Compound & Space group & Method & Result \\
\hline
Zr4GaAsN2 & P-6m2 & r²SCAN & unscreened plasma energy of free electrons 3.18 eV; least unscreened plasma energy over polarisations 2.42 eV; lowest plasmon 15.84 eV; sunlight absorbed by an opaque piece 44 %; daylight through a 10 nm film 22 %; width of hyperbolic range 0.00 eV \\
Ca2CuGe3 & Pmm2 & r²SCAN & unscreened plasma energy of free electrons 3.19 eV; least unscreened plasma energy over polarisations 2.81 eV; lowest plasmon 14.20 eV; sunlight absorbed by an opaque piece 55 %; width of hyperbolic range 0.00 eV \\
Ti4SiN2S & P-6m2 & r²SCAN & unscreened plasma energy of free electrons 4.45 eV; least unscreened plasma energy over polarisations 2.60 eV; lowest plasmon 16.59 eV; plasmonic quality −ε1/ε2 at 633 nm 0.23; sunlight absorbed by an opaque piece 40 %; daylight through a 10 nm film 24 % \\
La2AgZn3 & Fmmm & r²SCAN & unscreened plasma energy of free electrons 3.62 eV; least unscreened plasma energy over polarisations 3.50 eV; lowest plasmon 11.93 eV; plasmonic quality −ε1/ε2 at 633 nm 0.76; sunlight absorbed by an opaque piece 33 %; daylight through a 10 nm film 33 % \\
BaLaPt2Zn2 & P-3m1 & r²SCAN & unscreened plasma energy of free electrons 4.24 eV; least unscreened plasma energy over polarisations 2.80 eV; lowest plasmon 8.01 eV; plasmonic quality −ε1/ε2 at 633 nm 0.72; sunlight absorbed by an opaque piece 42 %; daylight through a 10 nm film 42 % \\
ZrRhPdZn & F-43m & r²SCAN & unscreened plasma energy of free electrons 5.12 eV; lowest plasmon 13.48 eV; sunlight absorbed by an opaque piece 44 %; daylight through a 10 nm film 35 %; mean interband ε2 from 800 to 2500 nm 28 \\
ZrAsP & Pnma & r²SCAN & unscreened plasma energy of free electrons 2.02 eV; least unscreened plasma energy over polarisations 1.31 eV; lowest plasmon 18.91 eV; sunlight absorbed by an opaque piece 49 %; daylight through a 10 nm film 22 %; width of hyperbolic range 0.00 eV \\
In6Al7 & R-3m & r²SCAN & unscreened plasma energy of free electrons 9.00 eV; least unscreened plasma energy over polarisations 8.76 eV; lowest plasmon 12.66 eV; plasmonic quality −ε1/ε2 at 633 nm 3.8; sunlight absorbed by an opaque piece 7 %; daylight through a 10 nm film 11 % \\
WFeRuIr & Pmmm & r²SCAN & unscreened plasma energy of free electrons 4.15 eV; least unscreened plasma energy over polarisations 3.78 eV; sunlight absorbed by an opaque piece 34 %; daylight through a 10 nm film 10 %; width of hyperbolic range 0.00 eV; mean interband ε2 from 800 to 2500 nm 62 \\
La8Zn2Al & C2/m & r²SCAN & unscreened plasma energy of free electrons 2.34 eV; least unscreened plasma energy over polarisations 2.04 eV; lowest plasmon 10.93 eV; plasmonic quality −ε1/ε2 at 633 nm 0.46; sunlight absorbed by an opaque piece 32 %; daylight through a 10 nm film 19 % \\
Hf4RhAu & P4/mmm & r²SCAN & unscreened plasma energy of free electrons 3.90 eV; least unscreened plasma energy over polarisations 2.61 eV; lowest plasmon 13.39 eV; sunlight absorbed by an opaque piece 43 %; daylight through a 10 nm film 23 %; width of hyperbolic range 0.00 eV \\
MgPt4CuAl2 & R-3m & r²SCAN & unscreened plasma energy of free electrons 7.07 eV; least unscreened plasma energy over polarisations 6.60 eV; lowest plasmon 19.53 eV; plasmonic quality −ε1/ε2 at 633 nm 0.60; sunlight absorbed by an opaque piece 32 %; daylight through a 10 nm film 38 % \\
CaNi3Zn2 & P6/mmm & r²SCAN & unscreened plasma energy of free electrons 4.85 eV; least unscreened plasma energy over polarisations 3.29 eV; lowest plasmon 7.35 eV; plasmonic quality −ε1/ε2 at 633 nm 0.69; sunlight absorbed by an opaque piece 37 %; daylight through a 10 nm film 37 % \\
Zr4RhPt & Cmmm & r²SCAN & unscreened plasma energy of free electrons 4.69 eV; least unscreened plasma energy over polarisations 4.56 eV; lowest plasmon 13.18 eV; plasmonic quality −ε1/ε2 at 633 nm 0.26; sunlight absorbed by an opaque piece 38 %; daylight through a 10 nm film 19 % \\
Sc6Ru5 & Immm & r²SCAN & unscreened plasma energy of free electrons 4.20 eV; least unscreened plasma energy over polarisations 3.63 eV; lowest plasmon 10.89 eV; sunlight absorbed by an opaque piece 43 %; daylight through a 10 nm film 30 %; width of hyperbolic range 0.00 eV \\
Mg5Bi2 & C2/c & r2SCAN+rVV10 & unscreened plasma energy of free electrons 3.67 eV; least unscreened plasma energy over polarisations 2.52 eV; lowest plasmon 12.77 eV; plasmonic quality −ε1/ε2 at 633 nm 0.25; sunlight absorbed by an opaque piece 33 %; daylight through a 10 nm film 16 % \\